First-principles data

| formula | symmetry | method | conventional cell volume (20 atoms) [Å³] | volume per atom [Å³] |
|---|---|---|---|---|
| triclinic barium bismuth oxide (BaBiO₃) | P1̄ | DFT (PBEsol) | 347.0 | 17.35 |